{"formula": "Nb5Pd4Pt", "sg": "No. 123", "xc": "r²SCAN", "worst-axis resistivity scaling figure of merit ρ_0 × λ [×10⁻¹⁶ Ω m²]": 10.7}
{"formula": "Pd2Ag5Au5", "sg": "No. 12", "xc": "r²SCAN", "worst-axis resistivity scaling figure of merit ρ_0 × λ [×10⁻¹⁶ Ω m²]": 14.6}
{"formula": "TiNbNi", "sg": "No. 46", "xc": "r²SCAN", "worst-axis resistivity scaling figure of merit ρ_0 × λ [×10⁻¹⁶ Ω m²]": 13.3}
{"formula": "NbMoB3", "sg": "Cmcm", "xc": "r²SCAN", "worst-axis resistivity scaling figure of merit ρ_0 × λ [×10⁻¹⁶ Ω m²]": 19.8}
{"formula": "Ca4RhCu", "sg": "C2/c", "xc": "r²SCAN", "worst-axis resistivity scaling figure of merit ρ_0 × λ [×10⁻¹⁶ Ω m²]": 30.6}
{"formula": "Zr3AlGe5", "sg": "Amm2", "xc": "r²SCAN", "worst-axis resistivity scaling figure of merit ρ_0 × λ [×10⁻¹⁶ Ω m²]": 80.6}
{"formula": "Ru2TaIn", "sg": "No. 123", "xc": "r²SCAN", "worst-axis resistivity scaling figure of merit ρ_0 × λ [×10⁻¹⁶ Ω m²]": 134}
{"formula": "LiSc2Te3", "sg": "No. 71", "xc": "r2SCAN+rVV10", "worst-axis resistivity scaling figure of merit ρ_0 × λ [×10⁻¹⁶ Ω m²]": 36.5}
{"formula": "SrScB12", "sg": "No. 123", "xc": "r²SCAN", "worst-axis resistivity scaling figure of merit ρ_0 × λ [×10⁻¹⁶ Ω m²]": 55.6}
{"formula": "Cu2RhBr6", "sg": "No. 12", "xc": "r2SCAN+U+rVV10", "worst-axis resistivity scaling figure of merit ρ_0 × λ [×10⁻¹⁶ Ω m²]": 542, "transport spin polarization P_t [%]": -100}
{"formula": "Ca4CuAg", "sg": "No. 15", "xc": "r²SCAN", "worst-axis resistivity scaling figure of merit ρ_0 × λ [×10⁻¹⁶ Ω m²]": 27.6}
{"formula": "Cs3ThNp2Se6", "sg": "C2/m", "xc": "r2SCAN+rVV10", "worst-axis resistivity scaling figure of merit ρ_0 × λ [×10⁻¹⁶ Ω m²]": 109, "transport spin polarization P_t [%]": 50}
{"formula": "ScCd7", "sg": "No. 63", "xc": "r²SCAN", "worst-axis resistivity scaling figure of merit ρ_0 × λ [×10⁻¹⁶ Ω m²]": 18.3}
{"formula": "BaAu3Zn2", "sg": "No. 63", "xc": "r²SCAN", "worst-axis resistivity scaling figure of merit ρ_0 × λ [×10⁻¹⁶ Ω m²]": 32.2}
{"formula": "Ta2ZnC", "sg": "No. 194", "xc": "r²SCAN", "worst-axis resistivity scaling figure of merit ρ_0 × λ [×10⁻¹⁶ Ω m²]": 30.3}
{"formula": "La2Au3GaAl4", "sg": "No. 115", "xc": "r²SCAN", "worst-axis resistivity scaling figure of merit ρ_0 × λ [×10⁻¹⁶ Ω m²]": 32.6}
{"formula": "Cu2NiSnS4 (CNTS)", "sg": "No. 1", "xc": "r²SCAN", "worst-axis resistivity scaling figure of merit ρ_0 × λ [×10⁻¹⁶ Ω m²]": 700}
{"formula": "ScPd3Pt", "sg": "No. 12", "xc": "r²SCAN", "worst-axis resistivity scaling figure of merit ρ_0 × λ [×10⁻¹⁶ Ω m²]": 19.8}
{"formula": "NiPd4Au", "sg": "No. 47", "xc": "r²SCAN", "worst-axis resistivity scaling figure of merit ρ_0 × λ [×10⁻¹⁶ Ω m²]": 12.6, "transport spin polarization P_t [%]": 31}
{"formula": "Ca3Pt4As4", "sg": "No. 47", "xc": "r²SCAN", "worst-axis resistivity scaling figure of merit ρ_0 × λ [×10⁻¹⁶ Ω m²]": 35.4}
{"formula": "ordered SrGa2.5Al1.5", "sg": "No. 115", "xc": "r²SCAN", "worst-axis resistivity scaling figure of merit ρ_0 × λ [×10⁻¹⁶ Ω m²]": 84.6}
{"formula": "Hf2ZrInB", "sg": "No. 123", "xc": "r²SCAN", "worst-axis resistivity scaling figure of merit ρ_0 × λ [×10⁻¹⁶ Ω m²]": 17.5}
{"formula": "Zr3CrCo8", "sg": "No. 160", "xc": "r²SCAN", "worst-axis resistivity scaling figure of merit ρ_0 × λ [×10⁻¹⁶ Ω m²]": 21.9, "transport spin polarization P_t [%]": 15}
{"formula": "Sc4RhPd2Au", "sg": "No. 166", "xc": "r²SCAN", "worst-axis resistivity scaling figure of merit ρ_0 × λ [×10⁻¹⁶ Ω m²]": 10.6}